{"formula": "ScCd3", "sg": "P6_3/mmc, hexagonal", "xc": "r²SCAN", "Tc with μ* = 0.10 [K]": 0.00, "Tc with μ* = 0.16 [K]": 0.00}
{"formula": "Sc8Te", "sg": "P-62m", "xc": "r²SCAN", "Tc with μ* = 0.10 [K]": 0.48, "Tc with μ* = 0.16 [K]": 0.00}
{"formula": "Ba2Mg17", "sg": "R-3m, rhombohedral", "xc": "r²SCAN", "Tc with μ* = 0.10 [K]": 0.36, "Tc with μ* = 0.16 [K]": 0.00}
{"formula": "ScTi2N3", "sg": "Immm, orthorhombic", "xc": "r²SCAN", "Tc with μ* = 0.10 [K]": 6.8, "Tc with μ* = 0.16 [K]": 2.5}
{"formula": "ThCoGa", "sg": "P-62m, hexagonal", "xc": "r²SCAN", "Tc with μ* = 0.10 [K]": 1.4, "Tc with μ* = 0.16 [K]": 0.36}
{"formula": "ScTeS", "sg": "Cmcm, orthorhombic", "xc": "r²SCAN", "Tc with μ* = 0.10 [K]": 0.15, "Tc with μ* = 0.16 [K]": 0.00}
{"formula": "NbNi6Al", "sg": "P4/mmm, tetragonal", "xc": "r²SCAN", "Tc with μ* = 0.10 [K]": 0.00, "Tc with μ* = 0.16 [K]": 0.00}
{"formula": "Ba2TaO4", "sg": "I4/mmm, tetragonal", "xc": "r²SCAN", "Tc with μ* = 0.10 [K]": 0.56, "Tc with μ* = 0.16 [K]": 0.00}